Simulation summary

La2 Ni1 (space group #140) by r2SCAN+rVV10 → unit cell volume 316.7 Å³, number of atoms in the cell 12
HfZrPt2 (space group Amm2) by r2SCAN → conventional cell volume (8 atoms) 151.1 Å³
hexagonal gallium(II) sulfide by LDA → unit cell volume (Z = 4) 165.0 Å³, volume per atom 20.63 Å³
Al1 Co1 Cu1 (space group #216) by PBEsol → unit cell volume 163.2 Å³, number of atoms in the cell 12